HSE06 hybrid DFT gives the (10-11) surface of HfCu2 in P6/mmm (20.1 Å film) (remark: doubtful: it includes the strain energy of another functional's geometry) an E<sub>surf</sub> of 1.68 J/m². DFT-LDA gives a (010)-oriented MgZrNi<sub>2</sub> surface in Amm2, no. 38 (thickness t = 10.1 Å) (remark: doubtful: it includes the strain energy of another functional's geometry) an E<sub>surf</sub> of 1.90 J/m². r²SCAN+rVV10 predicts that a (100)-oriented NH<sub>4</sub>ZnF<sub>3</sub> surface in P-4m2, no. 115 has an E<sub>surf</sub> of 0.57 J/m². r²SCAN-L predicts that a (10-11)-oriented Y<sub>4</sub>Ir<sub>2</sub>Pd surface in R-3m, no. 166 (thickness t = 12.3 Å) (remark: doubtful: it includes the strain energy of another functional's geometry) has an E<sub>surf</sub> of 1.34 J/m². r2SCAN meta-GGA predicts that a (010)-oriented RuGa<sub>2</sub> surface in Fddd, no. 70 (outermost layer Ga, subsurface Ru) has an E<sub>surf</sub> of 1.97 J/m². r2SCAN meta-GGA gives the (010) surface of MgNiIn in Pnma (10.7 Å film) an E<sub>surf</sub> of 1.05 J/m². r2SCAN meta-GGA predicts that a (001)-oriented Mn<sub>3</sub>Pt<sub>5</sub> surface in Cmmm, no. 65 has an E<sub>surf</sub> of 2.07 J/m². r2SCAN meta-GGA gives a (100)-oriented Ca<sub>2</sub>In<sub>3</sub> surface in Fdd2, no. 43 (thickness t = 10.8 Å) an E<sub>surf</sub> of 0.74 J/m². r2SCAN meta-GGA predicts that a (100)-oriented Ba<sub>2</sub>Ti<sub>6</sub>O<sub>13</sub> surface in C2/m, no. 12 (remark: may be polar) has an E<sub>surf</sub> of 0.94 J/m². r2SCAN meta-GGA gives a (10-11)-oriented magnesium metasilicate ilmenite surface an E<sub>surf</sub> of 1.28 J/m². r2SCAN meta-GGA predicts that a (111)-oriented Heusler Ru<sub>2</sub>MnSn surface (outermost layer a half layer of Mn, subsurface Ru) has an E<sub>surf</sub> of 2.39 J/m². r²SCAN+rVV10 gives a (11-26)-oriented InSn<sub>3</sub>Sb surface in R-3m, no. 166 an E<sub>surf</sub> of 0.74 J/m². r2SCAN meta-GGA gives a (221)-oriented ordered Hf<sub>0.75</sub>Ti<sub>0.25</sub>PtSn surface in P-43m, no. 215 (remark: may be polar) an E<sub>surf</sub> of 1.92 J/m². r²SCAN+rVV10 predicts that a (116)-oriented magnesium germanium diphosphide surface in I-42d, no. 122 has an E<sub>surf</sub> of 1.01 J/m². r²SCAN+SOC gives the (100) surface of Sr2Ti2Bi2OF2 in I4/mmm (4.1 Å film) an E<sub>surf</sub> of 0.82 J/m². r²SCAN+rVV10 predicts that a (01-12)-oriented Pb<sub>4</sub>HfS<sub>6</sub> surface in R-3c, no. 167 has an E<sub>surf</sub> of 0.36 J/m². DFT-LDA predicts that a (10-10)-oriented Mg<sub>3</sub>Y<sub>3</sub>PtPd<sub>2</sub> surface in P-62m, no. 189 (thickness t = 19.0 Å) (remark: doubtful: it includes the strain energy of another functional's geometry) has an E<sub>surf</sub> of 1.30 J/m². r²SCAN+rVV10 predicts that the (111) surface of NOF3 in Cc has an E<sub>surf</sub> of 0.10 J/m². r2SCAN meta-GGA predicts that a (211)-oriented Ag<sub>3</sub>Ge<sub>2</sub>Si<sub>3</sub>P<sub>6</sub> surface in I-43m, no. 217 (remark: may be polar) has an E<sub>surf</sub> of 1.03 J/m². MS-B86bl gives the (110) surface of In2AsSb in I-42d (8.9 Å film) (remark: doubtful: it includes the strain energy of another functional's geometry) an E<sub>surf</sub> of 0.37 J/m². r²SCAN+rVV10 gives a (001)-oriented silver gallium ditelluride surface in P-4m2, no. 115 an E<sub>surf</sub> of 0.39 J/m². r2SCAN meta-GGA predicts that a (100)-oriented Cu<sub>2</sub>ZnIn<sub>2</sub>S<sub>5</sub> surface in Cm, no. 8 (remark: may be polar) has an E<sub>surf</sub> of 0.68 J/m². r²SCAN+rVV10 predicts that a (10-17)-oriented ilmenite-type calcium metastannate surface has an E<sub>surf</sub> of 1.27 J/m². r2SCAN meta-GGA gives a (105)-oriented Zr<sub>3</sub>SnO<sub>8</sub> surface in I-42m, no. 121 an E<sub>surf</sub> of 1.48 J/m². r2SCAN meta-GGA gives the (001) surface of Sr3Cu2Sn4 in C2/m (9.1 Å film) an E<sub>surf</sub> of 0.82 J/m². r2SCAN meta-GGA predicts that a (010)-oriented Ca<sub>7</sub>SnN<sub>6</sub> surface in Ibam, no. 72 has an E<sub>surf</sub> of 1.16 J/m². r²SCAN+U gives a (114)-oriented Mg<sub>8</sub>Ni<sub>3</sub>Mn<sub>2</sub>O<sub>13</sub> surface in P1, no. 1 an E<sub>surf</sub> of 1.03 J/m². HISS+SOC predicts that a (001)-oriented CuSn<sub>2</sub> surface in Pnma, no. 62 (thickness t = 11.7 Å) (remark: doubtful: it includes the strain energy of another functional's geometry) has an E<sub>surf</sub> of 0.47 J/m². r2SCAN meta-GGA gives a (011)-oriented TiV<sub>2</sub>C<sub>2</sub> surface in Immm, no. 71 an E<sub>surf</sub> of 2.75 J/m². r²SCAN+rVV10 gives a (11-23)-oriented ordered Cd<sub>0.8</sub>Zn<sub>0.2</sub>S surface in R3m, no. 160 (remark: may be polar) an E<sub>surf</sub> of 0.68 J/m². r²SCAN+rVV10 gives a (010)-oriented CaSn<sub>2</sub>O<sub>3</sub> surface in Pnma, no. 62 (outermost layer Sn, subsurface O) an E<sub>surf</sub> of 0.21 J/m². r2SCAN meta-GGA predicts that a (10-12)-oriented Nb<sub>4</sub>GaC<sub>2</sub> surface in P6<sub>3</sub>/mmc, no. 194 has an E<sub>surf</sub> of 2.61 J/m².